{"formula": "cubic stannous oxide(110) surface", "sg": "P213, #198", "xc": "r²SCAN+rVV10", "surface ionization potential [eV]": 5.17, "measured": "SnO (P4/nmm): surface ionisation energy 4.65 eV (film, p-type, measured in air, photoelectron spectroscopy in air)"}
{"formula": "hexagonal TbAuGe", "sg": "P63mc, #186", "xc": "r2SCAN meta-GGA", "single-crystal elastic constant C11 [GPa]": 189, "single-crystal elastic constant C12 [GPa]": 95.5, "single-crystal elastic constant C13 [GPa]": 68.2, "single-crystal elastic constant C33 [GPa]": 118, "single-crystal elastic constant C44 [GPa]": 60.4}
{"formula": "orthorhombic Hf2MnNi2", "sg": "Immm, #71", "xc": "r2SCAN meta-GGA", "net magnetic moment μ [μB per atom]": 0.68}
{"formula": "hexagonal ScPd5", "sg": "P-62m, #189", "xc": "r2SCAN meta-GGA", "volume [A^3/atom]": 15.5}